DFT results

We ran DFT-r2SCAN on CsAl(SO4)2 (P-3m1) (remark: has imaginary modes) and found that its electronic permittivity is 2.29, its refractive index is 1.51, its birefringence is 0.001, its reflectance below the gap is 0.042, its electronic polarisability is 13.3 Å³ per formula unit and its highest polar longitudinal frequency is 1305 cm-1. When BiIn2Se4 (Imma) is calculated with r²SCAN+rVV10, the density is 6.14 g/cm³, the energy above competing phases is 87 meV/atom, the cohesive energy is 3.17 eV/atom and the states at Fermi level is 0.24 per eV per atom. When FeOCl (Pmmn) is calculated with r²SCAN0, the isotropic shear modulus is 21.9 GPa, the isotropic Young's modulus is 53.8 GPa, the isotropic Poisson's ratio is 0.229, the elastic constant C11 is 165 GPa, the elastic constant C12 is 55.6 GPa and the elastic constant C13 is 5.9 GPa. We ran DFT-r2SCAN on Ca3Ni2Ge4 (C2/m) and found that its electrons per atom (filled shells, Ni 3d) is 8.9, its band centre from the Fermi level (filled shells, Ni 3d) is -2.02 eV, its electrons per atom (filled shells, Ge 4s) is 1.6, its band centre from the Fermi level (filled shells, Ge 4s) is -8.62 eV, its electrons per atom (filled shells, Ge 4p) is 3.4 and its band centre from the Fermi level (filled shells, Ge 4p) is -2.69 eV. We ran r²SCAN+rVV10 on LaY2ScSe6 (R3) (at 300 K) and found that its frequency below which heat is carried (50%) is 28 cm-1 and its frequency below which heat is carried (90%) is 107 cm-1. When Zr2Ru5SiB2 (P4/mbm) is calculated with DFT-r2SCAN, the interband ε2 (0.5 eV) is 35, the interband ε2 (0.75 eV) is 24, the interband ε2 (1 eV) is 20, the interband ε2 (1.25 eV) is 12, the interband ε2 (1.5 eV) is 14 and the interband ε2 (2 eV) is 21. We ran rVV10 on PtSnO (P3m1) and found that its density is 10.73 g/cm³, its mean distance to the nearest neighbour is 2.356 Å, its lattice constant a is 3.306 Å, its lattice constant c is 5.392 Å and its mean distance from the Pt site to its 3 nearest neighbours is 2.667 Å. We ran DFT-r2SCAN on GdRuO4 (P-1) (at 300 K) and found that its lattice thermal conductivity is 3.7 W/(m K), its isotopically pure lattice thermal conductivity is 3.7 W/(m K), its lattice thermal conductivity in 100 nm grains is 2.7 W/(m K), its lattice thermal diffusivity is 1.4 mm²/s, its isochoric heat capacity is 2.63 MJ/(m³ K) and its heat capacity weighted anharmonic linewidth percent of frequency is 2.2. When PmCoH6 (R-3m) is calculated with DFT-r2SCAN, the electron density of states mass is 2.2 m_e, the effective density of conduction states at 300 K is 8.2e+19 per cm³, the distance to the next conduction band is 2.62 eV, the hole mass is 7.1 m_e, the hole density of states mass is 24 m_e and the effective density of valence states at 300 K is 3e+21 per cm³. We ran r²SCAN+SOC on hole carriers in ordered Mg0.5Zn0.5Te (Cm) and found that its Seebeck coefficient at 300 K (doping 1e+18 per cm³) is 475 μV/K, its Seebeck coefficient at 300 K (doping 1e+19 per cm³) is 287 μV/K, its Seebeck coefficient at 300 K (doping 1e+20 per cm³) is 136 μV/K and its Seebeck coefficient at 300 K (doping 1e+21 per cm³) is 37 μV/K. When La3FeSiS7 (P63) is calculated with DFT-r2SCAN, the vibrational free energy (50 K) is 37 meV/atom, the vibrational free energy (100 K) is 33 meV/atom, the vibrational free energy (200 K) is 16 meV/atom, the vibrational free energy (298 K) is -12 meV/atom, the vibrational free energy (600 K) is -139 meV/atom and the vibrational free energy (1000 K) is -366 meV/atom. When Ba2Mg4Zn3Ga (P-4m2) is calculated with DFT-r2SCAN, the volume is 26.3 Å³ per atom. When eta-Mn3N2 (I4/mmm) (-2.4% uniaxial strain along [001]) is calculated with r²SCAN+rVV10, the volume is 10.3 Å³ per atom. When C26H32N6NiO8 (P-1) is calculated with r²SCAN+rVV10, the nearest neighbours (H–O) is 0.98 Å, the nearest neighbours (N–H) is 1.02 Å, the nearest neighbours (H–C) is 1.08 Å, the nearest neighbours (N–O) is 1.23 Å, the nearest neighbours (C–C) is 1.39 Å and the nearest neighbours (Ni–O) is 2.04 Å. When Mg2Ni2Ta2O9 (P-3c1) is calculated with r²SCAN+U, the volume is 10.7 Å³ per atom. We ran DFT-r2SCAN on TiCo4Ga3 (I4/mmm) (remark: metallic, and in good metals electrons carry most of the heat) and found that its bulk over shear modulus is 1.76, its longitudinal sound speed is 6.05 km/s, its transverse sound speed is 3.44 km/s, its mean sound speed is 3.82 km/s, its Debye temperature is 497 K and its minimum lattice thermal conductivity is 1.4 W/(m K).